Ca7Si16O39 (#146) was studied in r2SCAN, where its density equals 2.32 g/cm³, its energy above competing phases equals 58 meV/atom and its cohesive energy equals 6.33 eV/atom.
Ti2V2C3 (#166) was studied in r2SCAN, where its density equals 5.29 g/cm³, its energy above competing phases equals 16 meV/atom, its cohesive energy equals 6.74 eV/atom and its states at Fermi level equals 0.27 per eV per atom.
Within r2SCAN, CuGe12Si16P3 (P1) is found to have a density of 3.71 g/cm³, an energy above competing phases of 70 meV/atom and a cohesive energy of 4.21 eV/atom.
Li3MgHf8Zr4N16 (C2/m) was studied in r2SCAN, where its density equals 9.52 g/cm³, its energy above competing phases equals 27 meV/atom, its cohesive energy equals 6.70 eV/atom and its states at Fermi level equals 0.13 per eV per atom.
AlGeO3 (#162) was studied in r2SCAN+rVV10, where its density equals 4.24 g/cm³, its energy above competing phases equals 34 meV/atom and its cohesive energy equals 5.78 eV/atom.
Within r2SCAN+rVV10, germanium-antimony-selenium-sulfur glass (35 at.% Ge, 31 at.% Sb, 25 at.% Se and 9 at.% S) (remark: a learned potential made the glass) is found to have a density of 5.095 g/cm³, a Young's modulus of 32.789 GPa, a mean coordination of 3.063, a mean bond length of 2.575 Å and a formation energy of -0.033 eV/atom.
BaAgCdGaPo4 (I-4) was studied in HSE06+D3, where its density equals 7.98 g/cm³ and its energy above competing phases equals 59 meV/atom.
ScGaHfO5 (Cmc21) was studied in r2SCAN, where its density equals 6.12 g/cm³ and its energy above competing phases equals 80 meV/atom.
Ca2ReC2 (#62) was studied in PBEsol, where its density equals 5.54 g/cm³ and its states at Fermi level equals 0.25 per eV per atom.
Within rVV10, C10H18Br2Sb4Te2Sn (#2) is found to have a density of 3.326 g/cm³, a mean distance to the nearest neighbour of 1.460 Å, a lattice constant a of 7.075 Å, a lattice constant b of 8.945 Å, a lattice constant c of 9.840 Å and a mean distance from the Sb site to its first shell of neighbours of 1.898 Å.
Li2MgSiTe4 (#7) was studied in r2SCAN, where its density equals 3.87 g/cm³, its energy above competing phases equals 1 meV/atom and its cohesive energy equals 3.08 eV/atom.
Within r2SCAN, NiRhAl2 (#123) is found to have a density of 7.15 g/cm³, an energy above competing phases of 24 meV/atom, a cohesive energy of 5.22 eV/atom and a states at Fermi level of 0.39 per eV per atom.
Within r2SCAN+rVV10, Y2PtSe5 (#147) is found to have a density of 6.06 g/cm³, an energy above competing phases of 79 meV/atom and a cohesive energy of 5.00 eV/atom.
Within r2SCAN+U, murdochite-type Mg6MnO8 is found to have a density of 3.73 g/cm³ and an energy above competing phases of -13 meV/atom.
Within r2SCAN+U, Mn5O8 (#12) is found to have a density of 4.89 g/cm³ and an energy above competing phases of 0 meV/atom. Experiment gives it a density of 4.85 g/cm³ (monoclinic, 293 K).
Within r2SCAN+rVV10, B21.3Si19.6O34.9N24.2 glass (remark: a learned potential made the glass) is found to have a density of 2.301 g/cm³, a Young's modulus of 97.566 GPa, a mean coordination of the cations of 3.416, a mean bond length of 1.560 Å and a formation energy of -1.933 eV/atom.
ZnNi2GeO5 (Imma) was studied in r2SCAN+U, where its density equals 6.19 g/cm³ and its energy above competing phases equals 39 meV/atom.
Mg5Co2O8 (#71) (no spin) was studied in r2SCAN+U, where its density equals 4.38 g/cm³.
Within PBEsol, WGeAs (#12) is found to have a density of 11.07 g/cm³, an energy above competing phases of -8 meV/atom and a states at Fermi level of 0.13 per eV per atom.
CaMgCu2Sb2 (#164) was studied in r2SCAN, where its density equals 5.706 g/cm³, its mean distance to the nearest neighbour equals 2.748 Å, its lattice constant a equals 4.392 Å, its lattice constant c equals 7.577 Å and its mean distance from the Sb site to its 3 nearest neighbours equals 2.626 Å.
Within r2SCAN+rVV10, BaAl2Sb2O7 (R32) is found to have a density of 4.46 g/cm³, an energy above competing phases of 28 meV/atom and a cohesive energy of 5.51 eV/atom.
Na2ThBr2I4 (C2/m) was studied in r2SCAN, where its density equals 3.920 g/cm³, its mean distance to the nearest neighbour equals 2.958 Å, its lattice constant a equals 13.39 Å, its lattice constant b equals 8.571 Å, its lattice constant c equals 7.724 Å and its β of the conventional cell equals 115.3 °.
Within r2SCAN, non-crystalline copper-niobium (72 at.% Cu and 28 at.% Nb) (remark: a learned potential made the glass; the alloy has partly unmixed) is found to have a density of 8.75 g/cm³.
Within PBEsol, TiRu2CN2 (#8) is found to have a density of 7.839 g/cm³, a mean distance to the nearest neighbour of 1.954 Å, a lattice constant a of 5.831 Å, a lattice constant b of 2.859 Å, a lattice constant c of 7.555 Å and a β of the conventional cell of 102.7 °.